First-principles data

formula & symmetry & system & theory & remark & result \\
\hline
Mg2SSe & P3m1 & - & DFT-r2SCAN & - & energy per atom referenced to the R-3m structure -0.26 meV/atom \\
iridium boride Ir$_2$B & P6$_3$/mmc & - & DFT-r2SCAN & - & Ir 5d electron count per atom (filled states) 7.8; barycentre of the filled part of the Ir 5d band referenced to the Fermi energy -3.94 eV; B 2p electron count per atom (filled states) 2.4; barycentre of the filled part of the B 2p band referenced to the Fermi energy -5.60 eV \\
sodium indium gallium hydride Na$_2$InGaH$_4$ & Amm2 & +2.4% [001] uniaxial strain, lateral dimensions fixed & DFT-r2SCAN & - & ΔE vs. the undeformed cell 1.203 meV/atom; uniaxial stress (tension positive) 0.982 GPa \\
MgHfZn$_3$ intermetallic & Cmcm & - & DFT-r2SCAN & - & ħω_p 4.02 eV; square root of the mean-square Fermi velocity 4.77 ×10⁵ m/s; ρ$_{0λ}$ product 15.7 ×10⁻¹⁶ Ω m²; smallest principal plasma frequency 2.80 eV; largest principal plasma frequency 5.09 eV; product of bulk resistivity and mean free path (ρ$_{0λ}$) along the optimal axis 10.8 ×10⁻¹⁶ Ω m² \\
CoNiAg intermetallic & I4mm & - & DFT-r2SCAN & - & density of states within about 0.2 eV of the Fermi energy 0.724 states/eV per atom; ⟨v$_F$⟩ 3.232 10⁵ m/s; spin polarization P close to the Fermi level -61.90 %; maximum spin magnetic moment on a single atom 2.041 μ_B \\
CsH$_6$KO$_{10}$STe & P2$_1$/c & - & DFT-r2SCAN & - & elastic stiffness C11 41.0 GPa; elastic stiffness C12 23.1 GPa; elastic stiffness C13 28.1 GPa; elastic stiffness C22 35.7 GPa; elastic stiffness C23 20.8 GPa; elastic stiffness C33 44.0 GPa \\
TiAgCu intermetallic & I4mm & - & BEEF-vdW & - & average volume per atom 16 Å^3/atom \\
bismuth mercury fluoride BiHgF$_5$ & C2/c & - & DFT-r2SCAN & - & EFG V$_{zz}$ (Bi) -12.9 ×10²¹ V/m²; magnitude of e²qQ/h at the Bi site 131 MHz; maximum bismuth nuclear quadrupole resonance (NQR) frequency 21.7 MHz \\
KPdSn$_3$ intermetallic & I4mm & (001) slab & RPBE & - & O adsorption energy (RPBE) 0.58 eV; CO adsorption energy (RPBE) -0.62 eV; RPBE-calculated ΔE$_{ads}$(O) − ΔE$_{ads}$(CO) 1.21 eV \\
Sc$_2$PdCu intermetallic & P4/mmm & - & DFT-r2SCAN & - & ΔH$_f$ -0.6 eV per atom \\
Ba3Ca2Si2N6 & C2/c & O on N's site, site 8f at 0.06 0.45 0.37, in the growth that favours it most & r²SCAN with HSE06 band edges & further charges may be stable & defect formation energy at the valence band maximum (q = +1) -1.05 eV \\
cadmium zinc telluride CdZn$_2$Te$_3$ & Imm2 & - & r²SCAN+rVV10 & - & calculated density 5.75 g/cm³; signed distance to the hull of all other phases (positive above) 6 meV/atom; E$_{coh}$ 2.56 eV per atom \\
V5Ge & Cmmm & - & optB88-vdW & doubtful: it includes the strain energy of another functional's geometry & ΔH$_f$ -0.1 eV per atom \\
mullite-type Al$_5$BO$_9$(010) surface & - & top layer Al, then half a layer of O, B, half a layer of O and 2 Al, from the bulk band edges & DFT-HSE06 & - & E$_{vac}$ − E$_{CBM}$ 2.4 eV \\
neodymium gold antimonide NdAuSb & P6$_3$/mmc & - & DFT-r2SCAN & - & ρλ along the worst axis 409 ×10⁻¹⁶ Ω m² \\
Al$_{3}$AuCoPdHf$_{3}$ & P-6 & - & PET-OMat-S (machine-learned potential) & - & average volume per atom 17 Å^3/atom \\